| Crystal | Space group | Theory | Remark | Highest zone-center phonon frequency [cm⁻¹] |
|---|---|---|---|---|
| layered perovskite Li2O7SrTa2 | I4/mmm | r2SCAN meta-GGA | without LO-TO splitting | 788 |